DFT results

ordered FeSn0.5Si0.5 [P4/mmm, tetragonal] by PBEsol → cell volume (4 atoms) 49.97 Å³
Cs2PbSi [Ibca, orthorhombic] by HSE06 → unit-cell volume (64 atoms) 2815 Å³
TaZr3CN3 [P4mm, tetragonal] by PET-OMat-S (machine-learned potential) → volume of the unit cell (8 atoms) 95.84 Å³
Fe4Co [I4/m, tetragonal] by r2SCAN → conventional cell volume (Z = 2) 115.4 Å³, volume per atom 11.54 Å³
orthorhombic ZnGeN2 [Pna21] by r2SCAN+rVV10 → cell volume (Z = 4) 180.3 Å³
InSn [P4/mmm, tetragonal] by r2SCAN → cell volume (Z = 1) 53.83 Å³
Sc2HfPt3SnSb2 [P-4m2, tetragonal] by r2SCAN+rVV10 → volume of the unit cell (Z = 2) 380.3 Å³
Ti3MoCu4 [R-3m] by MACE-MPA-0 (machine-learned potential) → unit-cell volume (hexagonal axes, Z = 3) 342.1 Å³, volume per atom 14.26 Å³
LaPd12Bi3 [P4/mmm, tetragonal] by r2SCAN → volume of the conventional unit cell (16 atoms) 281.0 Å³
K2Fe4UO10 [R3] by r2SCAN+U → unit-cell volume (hexagonal axes) 658.4 Å³, number of formula units Z 3
PbGeSe2 [Pm] by r2SCAN+rVV10 → cell volume V 108.0 Å³, number of atoms in the cell 4
CrBr3 [R-3, rhombohedral] by r2SCAN-L → unit cell volume (hexagonal axes, 24 atoms) 685.2 Å³, volume per atom 28.55 Å³
TaNi7P2 [I4/mmm, tetragonal] by r2SCAN → unit cell volume 237.2 Å³, number of formula units Z 2
Cu3SiTe [R-3m, rhombohedral] by r2SCAN+rVV10 → conventional cell volume (hexagonal axes, Z = 6) 492.9 Å³
Al4NPAs2 [P-42m, tetragonal] by r2SCAN+D3(BJ) → volume of the unit cell (8 atoms) 145.1 Å³
spinel Y2CdS4 by HSE06 → volume of the conventional unit cell (56 atoms) 1422 Å³